First-principles data

r²SCAN with independent particles and HSE06's gap, at 589 nm gives MnScGaS4 (Pnma) (gap: HSE06, wavelength: 589, thickness: 500) a refractive index at 589 nm, if that lies below the direct gap of 2.64 and a birefringence at 589 nm, if that lies below the direct gap of 0.120.

r²SCAN with independent particles and HSE06's gap, at 589 nm gives monoclinic LiAgTiO3 (C2/m) (gap: HSE06, wavelength: 589, thickness: 500) a refractive index at 589 nm, if that lies below the direct gap of 2.46 and a birefringence at 589 nm, if that lies below the direct gap of 0.080.